Calculated properties

α-SnO (space group P4/nmm) by LDA => unit-cell volume 67.77 Å³, number of formula units Z 2
tin platinum telluride (Sn₂PtTe₆) (space group P-3m1) by r2SCAN+rVV10 => unit-cell volume 267.6 Å³, number of atoms in the cell 9
Ra2YCr3O8 (space group P4/mmm) by r2SCAN+U => unit-cell volume (14 atoms) 182.4 Å³
RuIrO4 (space group Cmmm) by LDA => unit-cell volume (Z = 2) 122.2 Å³, volume per atom 10.18 Å³
gallium molybdenum fluoride (GaMoF₆) (space group R-3) by r2SCAN+U => unit-cell volume (hexagonal axes, Z = 3) 305.5 Å³
magnesium rhodium copper arsenide (Mg₄Rh₆CuAs₆) (space group Im-3m) by r²SCAN => unit-cell volume (Z = 2) 538.6 Å³
SrBaSe₂O₆ (space group R-3) by MACE-MPA-0 (machine-learned potential) => unit-cell volume (hexagonal axes) 564.2 Å³, number of formula units Z 3
Al₂Ga₂BSb₅ (space group R3m) by r²SCAN => unit-cell volume (hexagonal axes, Z = 3) 809.6 Å³
ScSbSe (space group P4/nmm) by r2SCAN+rVV10 => unit-cell volume (6 atoms) 144.0 Å³
BAlAsBi (space group R3m) by PBE+D3(BJ) => unit-cell volume (hexagonal axes) 261.3 Å³, number of atoms in the cell 12
YPb₂SbO₆ (space group P2/c) by r²SCAN => unit-cell volume (20 atoms) 288.8 Å³
WNbS₃Se (space group P3m1) by LDA => unit-cell volume 109.4 Å³, number of formula units Z 1, volume per atom 18.23 Å³
KHS (space group P2₁/m) by LDA (remark: doubtful: it relaxed to a cell whose proportions differ from the given one's by over 8%) => unit-cell volume 123.4 Å³, number of formula units Z 2
Ga₄Ni₄Ru₃FeMn₄ (space group P-43m) by r²SCAN => unit-cell volume (16 atoms) 199.8 Å³
Ni₂Ge₃O₈ (space group C2/m) by PBEsol => unit-cell volume (Z = 2) 263.3 Å³
tantalum silver silicide (Ta₃AgSi) (space group Pc) by r²SCAN => unit-cell volume 1350 Å³, number of formula units Z 16, volume per atom 16.87 Å³
Yb2NiPdSb2 (space group P-4m2) by HSEsol (remark: doubtful: the run may have ended in a false, metastable or unconverged electronic or spin state) => unit-cell volume 133.5 Å³, number of formula units Z 1, volume per atom 22.25 Å³
hexagonal-diamond Ge (space group P6₃/mmc) by Tersoff (force field) => unit-cell volume (4 atoms) 90.51 Å³, volume per atom 22.63 Å³
Fe-Co-Ga compound Fe₈Co₂Ga (space group C2/m) by r²SCAN => unit-cell volume 258.9 Å³, number of formula units Z 2, volume per atom 11.77 Å³
Ge₅SnS₅Se (space group P3m1) by LDA => unit-cell volume 239.8 Å³, number of formula units Z 1, volume per atom 19.99 Å³
alpha-Ti by PBE => unit-cell volume 34.72 Å³, number of atoms in the cell 2
hafnium zirconium silicide (HfZrSi) (space group Ima2) by r2SCAN+SOC => unit-cell volume (Z = 4) 227.3 Å³
Y-Pd-Zn compound YPdZn (space group P-62m) by r²SCAN => unit-cell volume 175.9 Å³, number of formula units Z 3
cesium rubidium vanadium chloride (Cs₂RbVCl₆) (space group Fm-3m) by r2SCAN+U => unit-cell volume (Z = 4) 1313 Å³